First-principles data

[r2SCAN+rVV10] tetragonal Cl6 K2 Pt1 (space group I4/m): electron DOS effective mass = 1.4 mₑ, effective density of states in the conduction band at room temperature = 4e+19 per cm³, energy distance from the lowest conduction band to the next = 0.90 eV, effective mass (holes) = 2.6 mₑ, valence band DOS mass = 8.6 mₑ, valence band effective density of states N_v at room temperature = 6.3e+20 per cm³
[r2SCAN meta-GGA] monoclinic Li1 O8 Ta3 (space group C2/c): electron DOS effective mass = 2.3 mₑ, effective density of states in the conduction band at room temperature = 8.9e+19 per cm³, energy distance from the lowest conduction band to the next = 0.14 eV, effective mass (holes) = 2.4 mₑ, valence band DOS mass = 3.5 mₑ, valence band effective density of states N_v at room temperature = 1.6e+20 per cm³
[r2SCAN meta-GGA] tetragonal Cu2 Eu1 F8 K1 (space group I422): electron DOS effective mass = 10 mₑ, effective density of states in the conduction band at room temperature = 8.3e+20 per cm³, CB1–CB2 separation within the CBM spin channel = 4.78 eV, absolute energy difference between the majority- and minority-spin conduction band edges = 1.57 eV, effective mass (holes) = 23 mₑ, valence band DOS mass = 20 mₑ
[r2SCAN meta-GGA] trigonal Ag1 O4 Rb1 S1 (space group P31c): electron DOS effective mass = 0.58 mₑ, effective density of states in the conduction band at room temperature = 1.1e+19 per cm³, energy distance from the lowest conduction band to the next = 0.95 eV, effective mass (holes) = 4.1 mₑ, valence band DOS mass = 14 mₑ, valence band effective density of states N_v at room temperature = 1.4e+21 per cm³
[r2SCAN+rVV10] rhombohedral Be1 Te1 (space group R3̄m): electron DOS effective mass = 2.4 mₑ, effective density of states in the conduction band at room temperature = 9.6e+19 per cm³, energy distance from the lowest conduction band to the next = 0.51 eV, effective mass (holes) = 0.63 mₑ, valence band DOS mass = 1.5 mₑ, valence band effective density of states N_v at room temperature = 4.4e+19 per cm³
[r2SCAN+rVV10] monoclinic Ag1 La1 Se3 Sr1 (space group P2₁/m): electron DOS effective mass = 1.1 mₑ, effective density of states in the conduction band at room temperature = 3.1e+19 per cm³, energy distance from the lowest conduction band to the next = 0.17 eV, effective mass (holes) = 0.70 mₑ, valence band DOS mass = 1.1 mₑ, valence band effective density of states N_v at room temperature = 2.7e+19 per cm³
[r2SCAN meta-GGA] rhombohedral Ba1 F6 Si1 (space group R3̄m): electron DOS effective mass = 0.69 mₑ, effective density of states in the conduction band at room temperature = 1.4e+19 per cm³, energy distance from the lowest conduction band to the next = 0.92 eV, effective mass (holes) = 4.4 mₑ, valence band DOS mass = 8.4 mₑ, valence band effective density of states N_v at room temperature = 6.1e+20 per cm³
[r2SCAN meta-GGA] monoclinic F6 Sn1 Ti1 (space group C2/c): electron DOS effective mass = 14 mₑ, effective density of states in the conduction band at room temperature = 1.3e+21 per cm³, energy distance from the lowest conduction band to the next = 0.00 eV, effective mass (holes) = 1.7 mₑ, valence band DOS mass = 2.7 mₑ, valence band effective density of states N_v at room temperature = 1.1e+20 per cm³
[r2SCAN+rVV10] KSbS3 (space group P21): electron DOS effective mass = 1.3 mₑ, effective density of states in the conduction band at room temperature = 3.8e+19 per cm³, energy distance from the lowest conduction band to the next = 0.14 eV, effective mass (holes) = 1.0 mₑ, valence band DOS mass = 1.3 mₑ, valence band effective density of states N_v at room temperature = 3.9e+19 per cm³
[r2SCAN meta-GGA] elpasolite Cs₂NaBiF₆: electron DOS effective mass = 7.5 mₑ, effective density of states in the conduction band at room temperature = 5.1e+20 per cm³, energy distance from the lowest conduction band to the next = 0.00 eV, effective mass (holes) = 6.7 mₑ, valence band DOS mass = 17 mₑ, valence band effective density of states N_v at room temperature = 1.8e+21 per cm³
[r2SCAN+U+rVV10] monoclinic MnBr₂·2H₂O (space group C2/m): electron DOS effective mass = 0.36 mₑ, effective density of states in the conduction band at room temperature = 5.4e+18 per cm³, CB1–CB2 separation within the CBM spin channel = 0.20 eV, effective mass (holes) = 2.6 mₑ, valence band DOS mass = 6.0 mₑ, valence band effective density of states N_v at room temperature = 3.7e+20 per cm³
[r2SCAN+U] orthorhombic Ca2 Co1 F7 (space group Pnma): electron DOS effective mass = 25 mₑ, effective density of states in the conduction band at room temperature = 3.2e+21 per cm³, CB1–CB2 separation within the CBM spin channel = 0.00 eV, effective mass (holes) = 28 mₑ, valence band DOS mass = 23 mₑ, valence band effective density of states N_v at room temperature = 2.8e+21 per cm³
[r2SCAN+rVV10] hexagonal As2 Ce1 Sr1 (space group P6₃/mmc): electron DOS effective mass = 22 mₑ, effective density of states in the conduction band at room temperature = 2.5e+21 per cm³, energy distance from the lowest conduction band to the next = 0.00 eV, effective mass (holes) = 1.4 mₑ, valence band DOS mass = 5.6 mₑ, valence band effective density of states N_v at room temperature = 3.3e+20 per cm³
[r2SCAN meta-GGA] BaMnH9 (space group P63/mmc): electron DOS effective mass = 1.6 mₑ, effective density of states in the conduction band at room temperature = 5.1e+19 per cm³, energy distance from the lowest conduction band to the next = 0.96 eV, effective mass (holes) = 7.6 mₑ, valence band DOS mass = 20 mₑ, valence band effective density of states N_v at room temperature = 2.2e+21 per cm³
[r2SCAN+rVV10] Rb3CuSe2 (space group R-3c): electron DOS effective mass = 0.38 mₑ, effective density of states in the conduction band at room temperature = 5.9e+18 per cm³, energy distance from the lowest conduction band to the next = 1.14 eV, effective mass (holes) = 17 mₑ, valence band DOS mass = 18 mₑ, valence band effective density of states N_v at room temperature = 2e+21 per cm³
[r2SCAN+rVV10] VHSe2 (space group R3m): electron DOS effective mass = 3.1 mₑ, effective density of states in the conduction band at room temperature = 1.4e+20 per cm³, energy distance from the lowest conduction band to the next = 0.52 eV, effective mass (holes) = 1.4 mₑ, valence band DOS mass = 2.7 mₑ, valence band effective density of states N_v at room temperature = 1.1e+20 per cm³